Calculations on hexagonal YMnO$_{3}$ in P6$_{3}$cm with HSEsol yield a net moment of 1.33 μB/formula unit. Calculations on tetragonal IrCo$_{2}$Ni$_{2}$Al$_{5}$ in P4mm with MVS (remark: another spin order may be lower) yield a magnetic moment per formula unit of 1.39 μB. Calculations on cubic Cs$_{3}$NaAg$_{2}$Si$_{3}$Te$_{9}$ in P2$_{1}$3 with r2SCAN+rVV10 yield a total magnetic moment of 0.00 μB per formula unit. With mBEEF, we obtain for tetragonal Sc$_{5}$Co$_{4}$Si in P4/mmm (remark: another spin order may be lower) a total spin moment per formula unit of 1.82 μB. With r2SCAN+rVV10, we obtain for AgTaSb2S6 in Pbcn a total magnetic moment of 0.00 μB/formula unit. With HISS, we obtain for monoclinic Fe$_{3}$CuBi$_{4}$Te$_{4}$ in Pm (remark: not the ground state) a net moment of 9.07 μB per formula unit. With r2SCAN+rVV10, we obtain for monoclinic CsPI$_{3}$ in P2$_{1}$/c a magnetic moment of 0.00 μB per formula unit. Calculations on GeB31CN31 in R3m with DFT-r2SCAN yield a total spin moment of 0.00 μB per formula unit.